First-principles data

Pd4Cu3As2 (P-3m1) by r²SCAN → resistivity times mean free path along worst axis 29.9 ×10⁻¹⁶ Ω m²
TiPd<sub>2</sub>Au (No. 123) by r²SCAN → resistivity times mean free path along worst axis 16.8 ×10⁻¹⁶ Ω m²
Sc<sub>3</sub>Pt<sub>3</sub>Zn<sub>2</sub> (No. 193) by r²SCAN → resistivity times mean free path along worst axis 18.2 ×10⁻¹⁶ Ω m²
V<sub>5</sub>Zn<sub>2</sub>Ga<sub>2</sub> (No. 12) by r²SCAN → resistivity times mean free path along worst axis 48.9 ×10⁻¹⁶ Ω m²
Ac5Sn2O12 (C2/m) by r²SCAN → resistivity times mean free path along worst axis 115 ×10⁻¹⁶ Ω m², spin polarisation of current -100 %
RhZnGa (Pmmm) by r²SCAN → resistivity times mean free path along worst axis 15.1 ×10⁻¹⁶ Ω m²
Ca<sub>2</sub>Ni<sub>7</sub> (No. 166) by r²SCAN → resistivity times mean free path along worst axis 23.0 ×10⁻¹⁶ Ω m², spin polarisation of current 18 %
AgSb<sub>2</sub>TeS<sub>3</sub> (No. 166) by r²SCAN+rVV10 → resistivity times mean free path along worst axis 65.4 ×10⁻¹⁶ Ω m²
BaRhIn<sub>4</sub> (No. 51) by r²SCAN → resistivity times mean free path along worst axis 37.4 ×10⁻¹⁶ Ω m²
MoRhPt4 (C2/m) by r²SCAN → resistivity times mean free path along worst axis 9.41 ×10⁻¹⁶ Ω m²
Ba2CaAlSn2 (Ibam) by r²SCAN → resistivity times mean free path along worst axis 102 ×10⁻¹⁶ Ω m²
Ca<sub>3</sub>Rh<sub>2</sub>Ge<sub>7</sub> (No. 65) by r²SCAN → resistivity times mean free path along worst axis 48.3 ×10⁻¹⁶ Ω m²
La<sub>6</sub>In<sub>2</sub>Ge (No. 189) by r²SCAN → resistivity times mean free path along worst axis 53.7 ×10⁻¹⁶ Ω m², spin polarisation of current 72 %
YNi<sub>2</sub>Sn (No. 194) by r²SCAN → resistivity times mean free path along worst axis 22.0 ×10⁻¹⁶ Ω m²
CaLaPdSi<sub>2</sub> (No. 12) by r²SCAN → resistivity times mean free path along worst axis 40.6 ×10⁻¹⁶ Ω m²
ordered CuGe<sub>0.5</sub>Si<sub>0.5</sub>Te<sub>2</sub> (No. 42) by r²SCAN+rVV10 → resistivity times mean free path along worst axis 977 ×10⁻¹⁶ Ω m²